6H-perovskite Ru2EuBa3O9 by r2SCAN meta-GGA -> average Ba Bader charge 1.61 e, average Eu Bader charge 1.94 e, average Ru Bader charge 1.96 e, average O Bader charge -1.19 e
AlBNP (Pmc21, no. 26), under biaxial strain of +3% in the (001) plane, other dimensions fixed by PET-OMat-S (machine-learned potential) -> ΔE vs. the undeformed cell 22.48 meV/atom, mean in-plane stress σ_∥ (positive = tensile) 9.460 GPa
Cr2VI6 (C2/m) by r2SCAN+U+rVV10 -> chromium site moment 3.76 μ_B, vanadium site moment 2.68 μ_B
AlB2 (P6/mmm, no. 191) by DFT-LDA -> cell volume per atom 8 Å³/atom
Pd4Pt4Sb (I4/mmm) by r2SCAN meta-GGA -> n(Sb 5p) per atom summed over filled states 3.0, Sb 5p-band center vs. E_F (occupied states) -5.27 eV
GaAs(100)/ZrN interface by r2SCAN meta-GGA -> interface energy 1.37 J/m2
TaSmNaKO5 (P4/nmm, no. 129) by r2SCAN meta-GGA (remark: 4f levels left out) -> E_above_hull 0.0 meV/atom, volumetric mass density 5.90 g/cm³, formation energy per atom including spin-orbit coupling -2.977 eV per atom
Ru2VTa (P4/mmm, no. 123) by r2SCAN meta-GGA -> 5d-projected local density of states at the Fermi level per eV per tantalum atom 0.90, 3d-projected local density of states at the Fermi level per eV per vanadium atom 0.79, 4d-projected local density of states at the Fermi level per eV per ruthenium atom 0.69